CaYRhGe2 (No. 12) by r²SCAN => (ρλ)_max (worst transport axis) 63.5 ×10⁻¹⁶ Ω m²
SmPd5Si (No. 123) by r²SCAN => cell volume per atom 16.6 Å3/atom